At the PBEsol level, Mn1 Si2 Ti1 (Pmn2$_{1}$, #31) (remark: another spin order may be lower) shows a magnetic moment per formula unit of 0.91 μB.
At the r2SCAN level, F3 In1 V1 (Pm-3m, #221) shows a magnetic moment per formula unit of 0.00 μB.
According to r2SCAN0, Al1 As1 O10 Y4 (Cc, #9) has a magnetic moment per formula unit of 0.00 μB.
At the r2SCAN level, Si1 Y2 (Cmcm, #63) shows a magnetic moment per formula unit of 0.00 μB.
At the r2SCAN+rVV10 level, α-Cs3Sb2Cl9 (P-3m1) shows a magnetic moment per formula unit of 0.00 μB.
According to rev-vdW-DF2+SOC, θ-manganese mononitride has a magnetic moment per formula unit of 0.00 μB.
According to r2SCAN, As1 Ru1 V1 (Pnma, #62) has a magnetic moment per formula unit of 0.00 μB.
According to r2SCAN, NaSbP2Se6 (P21) has a magnetic moment per formula unit of 0.00 μB.
According to r2SCAN+rVV10, Be2 Cd1 Se3 (Cc, #9) has a magnetic moment per formula unit of 0.00 μB.
According to r2SCAN+rVV10, copper chromium thiophosphate (C2/c, #15) (remark: the magnetic order is undecided) has a magnetic moment per formula unit of 0.00 μB.
According to r2SCAN+U, F5 Ir1 Ti1 (Cm, #8) (remark: the magnetic order is undecided) has a magnetic moment per formula unit of 1.00 μB.
According to r2SCAN, Al1 N1 Sc1 Y2 (P4/mmm, #123) has a magnetic moment per formula unit of 0.00 μB.
At the r2SCAN+rVV10 level, K1 S6 (P1, #1) shows a magnetic moment per formula unit of 0.00 μB.
According to r2SCAN+rVV10, spinel MnSc$_{2}$S$_{4}$ has a magnetic moment per formula unit of 0.00 μB.
According to r2SCAN, Si3 Ti2 Zr3 (Fmm2, #42) has a magnetic moment per formula unit of 2.71 μB.
At the LDA level, Cd1 Mn1 Te2 (P4/mmm, #123) (remark: not the ground state) shows a magnetic moment per formula unit of 4.66 μB.
At the AM05 level, B2 Co2 Fe1 Ni1 (Fmm2, #42) (remark: another spin order may be lower) shows a magnetic moment per formula unit of 4.05 μB.
According to r2SCAN+rVV10, Ag2 F18 Hg2 Ni1 (P-3, #147) has a magnetic moment per formula unit of 0.00 μB.
At the r2SCAN level, C1 N3 Sc4 (P4/mmm, #123) shows a magnetic moment per formula unit of 0.00 μB.
According to r2SCAN+rVV10, Ag2CdSiSe3S (Cm) has a magnetic moment per formula unit of 0.00 μB.
At the LDA level, Mg1 Mn1 Pt2 (Pmmm, #47) shows a magnetic moment per formula unit of 0.00 μB.
According to r2SCAN+rVV10, thallium antimonide (P6$_{3}$mc, #186) has a magnetic moment per formula unit of 0.00 μB.
At the r2SCAN+U level, NiIn3O6 (Pa-3) shows a magnetic moment per formula unit of 0.00 μB.
According to r2SCAN, BeMn4Se2Te3 (Cm) (remark: not the ground state) has a magnetic moment per formula unit of 20.0 μB.